1. trigonal Cd₃Pr₂Sb₄ (P3̄m1): r2SCAN+rVV10 cell volume (Z = 2) 558.5 Å³
2. hexagonal MgSe₂ (P6₃/mmc): LDA (remark: doubtful: the cell's symmetry or starting geometry may have kept it from a lower structure) cell volume 127.0 Å³, number of formula units Z 2
3. tetragonal HfO₆Pb₂Sn (P4/m): PBEsol cell volume (Z = 1) 136.0 Å³
4. trigonal elemental selenium (P3₁21): PBE+D4 cell volume (3 atoms) 72.90 Å³
5. rutile ruthenium oxide: r²SCAN cell volume 62.56 Å³, number of formula units Z 2, volume per atom 10.43 Å³
6. tetragonal Au₂InPd₂Sb (P4̄m2): HSE06 cell volume (6 atoms) 124.9 Å³
7. rhombohedral HgS₄TeZn₄ (R3m): HSE06 cell volume (hexagonal axes) 685.0 Å³, number of atoms in the cell 30
8. L12 Cu3Al (Pm-3m): EAM (force field) cell volume 53.04 Å³, number of atoms in the cell 4
9. NaLiTa2O6 (R3): PET-OMAD-S (machine-learned potential) cell volume (hexagonal axes) 339.8 Å³, number of formula units Z 3
10. monoclinic O₄SbSeV (P2₁): r2SCAN+U+rVV10 cell volume 488.0 Å³, number of atoms in the cell 28, volume per atom 17.43 Å³
11. tetragonal LaRhSi₃ (I4mm): PBEsol cell volume 176.0 Å³, number of atoms in the cell 10
12. trigonal Cd₂Hg₃S₈Zn₃ (P3m1): r2SCAN+rVV10 cell volume 367.7 Å³, number of formula units Z 1